First-principles data

## C22H18 (space group P-1, triclinic)
r2SCAN+rVV10 results
energy separation ΔE to the next valence band: 0.73 eV

## rutile-type RuO2(110) with a face-centered cubic Pt(111) overlayer, fit 3
r2SCAN+rVV10 results
work of separation (WoS): 1.83 J m⁻²
shortest interatomic distance across the interface: 2.00 angstrom
work function difference (Pt minus RuO2): 0.366 eV

## As2P (space group C2/m, monoclinic)
HSE06 with spin–orbit coupling results
thermoelectric power of the undoped crystal at 900 K with density-of-states scattering: -398 uV/K

## CuSn2Sb3 (space group Cc, monoclinic)
r2SCAN meta-GGA results
crystallographic density Dx: 5.81 g/cm3
energy relative to the most stable decomposition products: 19 meV/atom
E_coh per atom: 3.00 eV atom⁻¹
total DOS at the Fermi energy: 0.05 per eV per atom

## full-Heusler Fe2GaV, (001)-plane biaxial strain: -2.25%, cell clamped out of plane
DFT (PBEsol) results
frequency of the lowest Γ-point optical mode (negative values denote imaginary frequencies): 230.0 cm^-1

## Ba2CuZnO4 (space group P4/mmm)
r2SCAN meta-GGA results
shear elastic modulus: 26.3 GPa
elastic modulus (E): 70.6 GPa
Poisson's ratio: 0.34
crystallographic density Dx: 5.55 g/cm3
bulk modulus of elasticity: 72.4 GPa
AU: 2.7

## ordered Cd0.25Zn0.75Se (space group P-4m2, tetragonal), (110)-plane biaxial strain: +1.5%, cell clamped out of plane
HSE06 hybrid DFT results
frequency of the lowest Γ-point optical mode (negative values denote imaginary frequencies): 48.59 cm^-1

## Sc4Zr (space group I4/m, tetragonal)
HSE06 hybrid DFT results
frequency of the lowest Γ-point optical mode (negative values denote imaginary frequencies): 95.18 cm^-1

## CaAgNiF6 (space group C2/c, monoclinic)
r2SCAN+U results
Nv at 300 K: 1.1e+20 cm^-3
valence-band separation Ev1 − Ev2 within the VBM spin channel: 0.13 eV
ΔE to VB top of opposite spin: 0.49 eV

## LiEu2IrO6 (space group P21/c, monoclinic)
r2SCAN meta-GGA results
shear elastic modulus: 55.9 GPa
elastic modulus (E): 144 GPa
Poisson's ratio: 0.29
crystallographic density Dx: 8.45 g/cm3
bulk modulus of elasticity: 112 GPa
AU: 0.41

## Mg0.896Zn0.104Se (space group P63mc), random alloy
r2SCAN+rVV10 results
average first-neighbour Mg–Se interatomic distance: 2.56 angstrom
average first-neighbour Zn–Se interatomic distance: 2.47 angstrom

## Au2InSb (space group P-6m2, hexagonal)
r2SCAN meta-GGA results
width of the hyperbolic region: 0.00 eV
absorptive part ε2 of the interband dielectric function averaged from 800 to 2500 nm: 39

## Sr3BN3 (space group P4/mmm, tetragonal)
r2SCAN with spin–orbit coupling results
remark: The undoped crystal's own electrons and holes change the coefficient by 10 μV/K or more up to 10¹⁸ per cm³ at 900 K, and the second set's often at heavier doping and lower temperature too. Those values hang on the gap, and on giving electrons and holes the same relaxation time. r2SCAN usually makes a gap too narrow. HSE06 gives these bands a gap of 1.30 eV
intrinsic S at 600 K: -316 uV/K
intrinsic S at 900 K: -216 uV/K

## Li4Sm3YSe8 (space group R-3m)
r2SCAN meta-GGA results
average electron effective mass: 0.51 m_0

## Cs2AgSnCl6 (space group I4/mmm)
r2SCAN+rVV10 results
ħω_p: 2.33 eV
Fermi velocity vF (rms): 6.77 ×10⁵ m/s
λ × ρ0: 61.9 ×10⁻¹⁶ Ω m²
minimum plasma energy ħω_p: 2.32 eV
highest plasma frequency ωp in any direction: 2.34 eV
ρ × λ (best axis): 61.6 ×10⁻¹⁶ Ω m²

## CdAl2GeO6 (space group C2/c)
r2SCAN meta-GGA results
average electron effective mass: 0.39 m_0

## Cs2CoSiO4 (space group Cmc21, orthorhombic), T = 300 K
r2SCAN+U results
cubic-to-harmonic force ratio in percent at classical thermal displacements: 17
four-phonon share of heat-carrying phonon scattering in per cent: 14
coherence contribution to lattice thermal conductivity in percent: 13

## NbFeRuZn (space group I-4m2, tetragonal)
r2SCAN meta-GGA results
Bader volume averaged over Nb sites: 13.6 Å³
Bader volume averaged over Fe sites: 12.8 Å³
Bader volume averaged over Ru sites: 18.1 Å³
Bader volume averaged over Zn sites: 12.2 Å³

## FeAgZn2 (space group R-3m, rhombohedral)
r2SCAN meta-GGA results
Bader volume averaged over Fe sites: 13.3 Å³
Bader volume averaged over Ag sites: 16.6 Å³
Bader volume averaged over Zn sites: 13.7 Å³

## cubic CoAl(111) with a cubic LuRh2(111) overlayer
r2SCAN+rVV10 results
work of separation (WoS): 4.07 J m⁻²
shortest interatomic distance across the interface: 2.31 angstrom
work function difference (LuRh2 minus CoAl): 0.47 eV

## Ti6Al2O (space group P-3m1, trigonal)
r2SCAN meta-GGA results
per-atom electron population of the occupied Ti(3d) states: 2.9
occupied Ti 3d band center relative to the Fermi level: -1.33 eV
per-atom electron population of the occupied Al(3p) states: 2.6
occupied Al 3p band center relative to the Fermi level: -2.39 eV
per-atom electron population of the occupied O(2p) states: 4.9
occupied O 2p band center relative to the Fermi level: -7.46 eV

## YCu2Al5 (space group Immm, orthorhombic)
r2SCAN meta-GGA results
PDOS(EF) of yttrium 4d orbitals per eV per atom of Y: 0.52
PDOS(EF) of copper 3d orbitals per eV per atom of Cu: 0.061
PDOS(EF) of aluminum 3p orbitals per eV per atom of Al: 0.19

## Ce4CO3 (space group R-3m, rhombohedral)
r2SCAN meta-GGA results
formation enthalpy: -2.4 eV atom⁻¹

## MgGeAs2 (space group I-42d, tetragonal), v_Mg
HSE06 hybrid DFT results
zero-phonon line (ZPL) for electron capture at q = -1: 0.96 eV
lattice relaxation energy for electron capture by the -1 charge state: 0.23 eV
mean phonon energy of the q → q − 1 electron-capture transition with q = -1: 21 meV
lower bound on the electron–phonon coupling strength (Huang–Rhys S) for electron capture at defect charge -1: 11.0
classical activation energy for non-radiative electron capture by a centre of charge -1: 0.56 eV
photoluminescence peak energy for radiative recombination of a conduction-band electron with the defect in charge state -1: 0.72 eV

## t-ZrO2(001) with an α-Ta(100) overlayer
r2SCAN+rVV10 results
remark: this method failed a lab check: work of separation
work of separation (WoS): 2.49 J m⁻²

## hexagonal InGaO3 (space group P63/mmc)
r2SCAN shifted to the HSE06 gap results
E_onset (direct absorption, α = 1/μm): 3.54 eV
computed optical absorption onset relative to Eg: 0.26 eV
E_onset (direct absorption, α = 10/μm): 4.55 eV
direct contribution to the absorption coefficient at 589 nm: 0.00 per μm
ideal solar cell efficiency for a 0.5 μm thick absorber with direct absorption only: 0.9 %

## Ba4Mn2TaSbO11F (space group I4mm, tetragonal)
r2SCAN meta-GGA results
remark: not an altermagnet
maximum spin polarization of the current over all directions: 0.00 %
maximum altermagnetic spin splitting: 0.00 eV
average altermagnetic (AM) splitting of opposite-spin bands: 0.000 eV

## Ti5In2Bi (space group I4/mmm)
r2SCAN meta-GGA results
average net Bader charge per Ti atom: 0.66 e
average net Bader charge per In atom: -0.87 e
average net Bader charge per Bi atom: -1.57 e

## K2Na4Fe2O5 (space group P42/mnm, tetragonal)
HSE06 hybrid DFT results
computed minimum vertical gap between the valence and conduction bands: 3.14 eV

## C12H26Cl2N6O12Pd (space group P-1)
r2SCAN+rVV10 results
formation enthalpy: -0.2 eV atom⁻¹

## Hf6V2Ge (space group C2/m, monoclinic)
r2SCAN meta-GGA results
magnetization M: 0.0 μB per atom

## CrF2 (space group P21/c, monoclinic)
r2SCAN+U results
shear elastic modulus: 21.4 GPa
elastic modulus (E): 57.9 GPa
Poisson's ratio: 0.35
crystallographic density Dx: 3.81 g/cm3
bulk modulus of elasticity: 63.8 GPa
AU: 5.5
experiment: density 3.79 g/cm³ (monoclinic)